Within DFT (PBE), MgZn3Sn2Si2N8 (C2) is found to have a unit cell volume of 390.7 Å³, a number of atoms in the cell of 32 and a volume per atom of 12.21 Å³.
C14H12O2 (P-1, triclinic) was studied in r2SCAN+rVV10, where its unit cell volume equals 484.4 Å³ and its number of atoms in the cell equals 56.
Within DFT (r2SCAN), Ba2LuBiO6 (Fm-3m) is found to have a unit cell volume of 624.5 Å³ and a number of formula units Z of 4.
BaSbO2I (P4/nmm, tetragonal) was studied in r2SCAN+rVV10, where its unit cell volume (Z = 2) equals 236.1 Å³.
NbMoN2 (P-3m1) was studied in PET-MAD-S 1.6 (machine-learned potential), where its unit cell volume equals 83.01 Å³, its number of formula units Z equals 2 and its volume per atom equals 10.38 Å³.
NbZnN (Amm2, orthorhombic) was studied in DFT (r2SCAN), where its unit cell volume equals 222.1 Å³, its number of formula units Z equals 6 and its volume per atom equals 12.34 Å³.
SrCmVO4 (Aem2, orthorhombic) was studied in r2SCAN+U, where its unit cell volume equals 371.0 Å³ and its number of atoms in the cell equals 28.
MoSnCu6S8 (F-43m, cubic) was studied in DFT (PBEsol), where its unit cell volume equals 1228 Å³ and its number of formula units Z equals 4.
Within r2SCAN+rVV10, BiLiS2 (P4/nmm, tetragonal) is found to have a unit cell volume (Z = 2) of 181.5 Å³.
ScLuLi4K2Sb4 (C2/m, monoclinic) was studied in DFT (r2SCAN), where its unit cell volume equals 632.2 Å³ and its number of atoms in the cell equals 24.
SbAsS3 (Pnma, orthorhombic) was studied in HSE06+D3, where its unit cell volume equals 431.4 Å³ and its number of formula units Z equals 4.
CuCaSi2 (P2_1/m, monoclinic) was studied in DFT (r2SCAN), where its unit cell volume (8 atoms) equals 140.4 Å³ and its volume per atom equals 17.55 Å³.